Calculated properties

We ran r²SCAN on tetragonal Al1 In5 O4 in P4/nmm, tetragonal and found that its total spin moment is 0.00 μB per formula unit.
When tetragonal Mn2 Sn2 Tm1 in I4/mmm, tetragonal is calculated with SCAN+rVV10 (remark: another spin order may be lower), the total spin moment is 8.60 μB per formula unit.
When orthorhombic Hf1 Pt2 Zn1 in Pmmn, orthorhombic is calculated with r²SCAN, the total spin moment is 0.00 μB per formula unit.
We ran r²SCAN on orthorhombic Ag1 O6 Sb2 in Imma, orthorhombic (remark: the magnetic order is undecided) and found that its total spin moment is 1.00 μB per formula unit.